First-principles data

When PbNi2Co (#123) is calculated with PBEsol+DMFT, the calculated electronic band gap is 0.00 eV. We ran N12 on Sc3GeN (#221) (at 3 GPa) and found that its density of states N(E) averaged over approximately EF ± 0.2 eV is 0.550 states/eV per atom. When In2Pd9Y (#123) is calculated with DFT (r2SCAN) (remark: metallic, and in good metals electrons carry most of the heat), the K/μ is 3.41, the longitudinal wave velocity is 4.42 km s⁻¹, the shear sound velocity is 2.03 km s⁻¹, the average sound speed v_avg is 2.28 km s⁻¹, the Debye temperature θD is 268 K and the theoretical minimum κL is 0.73 W/m·K. We ran DFT (r2SCAN) on AlBAs2 (#115) (-3% biaxial strain in the (100) plane, other dimensions held) and found that its energy relative to the unstrained structure is 28.02 meV atom⁻¹ and its average in-plane stress (tensile positive) is -8.789 GPa. When GaInMn2 (#123) is calculated with PBEsol+SOC, the net spin moment is 1.24 μB per atom. When Eu2CmTaO6 (#14) is calculated with DFT (r2SCAN), the cohesive energy Ec is 6.64 eV per atom, the density is 9.53 g/cc, the total magnetic moment is 7 μB per formula unit and the formation energy with SOC is -3.063 eV per atom. When NdYBr3 (C2/m) is calculated with r²SCAN+rVV10, the electron effective mass is 1.80 m₀. We ran hybrid DFT (HSE06) on Cd2SnCaO4 (#39) and found that its calculated electronic band gap is 0.90 eV. We ran HSEsol on Sc2ZnAl (P4/mmm) (+2% biaxial strain in the (110) plane) and found that its density of states N(E) averaged over approximately EF ± 0.2 eV is 0.419 states/eV per atom, its average Fermi velocity is 4.634 10⁵ m/s, its energy relative to the unstrained structure is 9.195 meV atom⁻¹ and its average in-plane stress (tensile positive) is 3.739 GPa. When FeNiKF6 (#149) is calculated with r²SCAN+U, the Curie–Weiss θ is -6.2 K. When AuMnS2 (#166) is calculated with DFT (r2SCAN), the saturation magnetic polarisation Js is 0.58 T and the spin polarization P at the Fermi energy is 100 %. When a R-3m MgAl2Se4 (0001)/Fd-3m Ge (100) heterostructure, fit 2 is calculated with r²SCAN+rVV10 with HSE06 band edges, the VBM of MgAl2Se4 relative to Ge is -1.30 eV and the CBM of MgAl2Se4 relative to Ge is -0.0131 eV.